First-principles data

Task: estimate the DFT-PBEsol result for BaSiGe (Amm2).
Answer: average DOS within approximately ±0.4 eV of the Fermi level 0.504 states/eV per atom and mixing enthalpy with respect to P6/mmm BaSi2 and P6/mmm BaGe2 25.92 meV atom⁻¹

Q: What does DFT (r2SCAN) give for CaFe2Ni3 (P6/mmm)?
A: The average DOS within approximately ±0.4 eV of the Fermi level is 0.516 states/eV per atom, the spin polarization around the Fermi energy is -49.24 % and the maximum atom-resolved spin moment is 3.023 μ_B.

Task: estimate the DFT (r2SCAN) result for a neutral vacancy on the Fe sublattice (site 1 of 2) in Fe3CrTa4 (P4/mmm) (32 atoms per supercell).
Answer: average DOS within approximately ±0.4 eV of the Fermi level 0.747 states/eV per atom, spin polarization around the Fermi energy 22.79 %, total spin moment per cell 10.64 μ_B and maximum atom-resolved spin moment 1.687 μ_B

Task: estimate the hybrid DFT (HSE06) result for a neutral Ca vacancy in CaYZn4 (Immm) (24-atom cell).
Answer: average DOS within approximately ±0.4 eV of the Fermi level 0.535 states/eV per atom

Q: What does DFT (r2SCAN) give for Y4Hf3ZrPb4 (C2/m)?
A: The average DOS within approximately ±0.4 eV of the Fermi level is 1.094 states/eV per atom.

Task: estimate the BLYP result for ZnZr2HfP (Cmc2_1).
Answer: average DOS within approximately ±0.4 eV of the Fermi level 0.734 states/eV per atom

Q: What does vdW-DF2 give for Sn8PdCuLa4 (Cm)?
A: The average DOS within approximately ±0.4 eV of the Fermi level is 0.406 states/eV per atom.

Task: estimate the DFT (r2SCAN) result for Ni4In (Immm) (ferromagnetic (110) planes stacked antiferromagnetically).
Answer: average DOS within approximately ±0.4 eV of the Fermi level 1.125 states/eV per atom, maximum atom-resolved spin moment 0.458 μ_B and energy with respect to the ferromagnetically initialized state 33.43 meV per Ni atom

Q: What does DFT-PBEsol give for Al2PtPdY4 (Pmm2) ((2,2) superlattice)?
A: The average DOS within approximately ±0.4 eV of the Fermi level is 0.919 states/eV per atom.

Task: estimate the OFR2 result for Rh7Al (Fm-3m).
Answer: average DOS within approximately ±0.4 eV of the Fermi level 1.001 states/eV per atom

Task: estimate the DFT-PBEsol result for AlPd5 (Pmmn).
Answer: average DOS within approximately ±0.4 eV of the Fermi level 0.852 states/eV per atom, G_VRH 51.22 GPa, E_Hill 141.4 GPa, Poisson's ratio (Voigt–Reuss–Hill average) 0.380, polycrystalline longitudinal sound velocity 4.956 km s⁻¹ and transverse sound velocity v_t of the polycrystalline aggregate 2.179 km s⁻¹

Task: estimate the DFT-PBEsol result for Cu2Ni9Fe (P4/mmm) (+1.2% uniaxial strain parallel to [001]).
Answer: average DOS within approximately ±0.4 eV of the Fermi level 1.184 states/eV per atom, spin polarization around the Fermi energy -49.73 %, maximum atom-resolved spin moment 2.721 μ_B, E_strain 0.707 meV atom⁻¹ and uniaxial stress (tension positive) 1.794 GPa

Task: estimate the rev-vdW-DF2 result for substitutional Pd on the Pt site in NiPtIr2La6 (R3) (site fraction 1/4).
Answer: average DOS within approximately ±0.4 eV of the Fermi level 0.747 states/eV per atom

Q: What does hybrid DFT (HSE06) give for substitutional Cd on the Al site in Heusler AlCu2Ti (site fraction 1/8)?
A: The average DOS within approximately ±0.4 eV of the Fermi level is 0.309 states/eV per atom.

Q: What does r2SCAN+rVV10 give for a neutral vacancy on the Ge sublattice (site 2 of 4) in Ni7CoGe4 (Pm) (24 atoms per supercell)?
A: The average DOS within approximately ±0.4 eV of the Fermi level is 0.696 states/eV per atom.

Task: estimate the optPBE-vdW result for Al2La2SrGe4 (P-1) (P-1-type ordering).
Answer: average DOS within approximately ±0.4 eV of the Fermi level 0.469 states/eV per atom

Task: estimate the DFT-PBEsol result for substitutional Sc on the Ti site in MoSi2-type PdTi2 (I4/mmm) (site fraction 1/18).
Answer: average DOS within approximately ±0.4 eV of the Fermi level 0.779 states/eV per atom

Q: What does r2SCAN-L give for V3Se4Te2 (P3m1) (nonmagnetic calculation)?
A: The average DOS within approximately ±0.4 eV of the Fermi level is 0.871 states/eV per atom.

Task: estimate the HSE03 result for a neutral vacancy on the Hf sublattice (next to 3 Ge and 10 Hf) in Hf3Ge (P1) (32 atoms per supercell).
Answer: average DOS within approximately ±0.4 eV of the Fermi level 0.713 states/eV per atom

Q: What does vdW-DF-cx give for L12 Rh3V?
A: The average DOS within approximately ±0.4 eV of the Fermi level is 0.752 states/eV per atom.

Task: estimate the DFT (r2SCAN) result for Ti2NaO4 (Fd-3m).
Answer: average DOS within approximately ±0.4 eV of the Fermi level 0.334 states/eV per atom and structural energy difference relative to the Pnma form 39.44 meV atom⁻¹

Q: What does DFT (LDA) give for RuO2 (P42/mnm)?
A: The average DOS within approximately ±0.4 eV of the Fermi level is 0.673 states/eV per atom.

Q: What does hybrid DFT (HSE06) give for CrV3Zr2 (R-3m)?
A: The average DOS within approximately ±0.4 eV of the Fermi level is 0.787 states/eV per atom.

Q: What does HISS give for RaRbF6 (Pm-3) (remark: doubtful: the cells may differ in a second way, such as a distortion that only some of them made, so their differences needn't come from the stated change)?
A: The average DOS within approximately ±0.4 eV of the Fermi level is 0.793 states/eV per atom.